According to PET-MAD, on structures that it relaxed and DFT didn't, BCeIr3(100) surface [Pm-3m, cubic] (remark: on the CeIr side of (100), next to Ce and Ir) has a dissociative adsorption barrier of gas-phase N2 (MLIP, on MLIP-relaxed structures) of 0.13 eV, a ΔE‡(N2* dissociation, MLIP//MLIP) of 1.43 eV, a transition-state energy for N2 dissociation (MLIP energies and geometries) of 0.13 eV and a MLIP energy of adjacent coadsorbed N2 fragments (MLIP-relaxed structures) of -0.78 eV.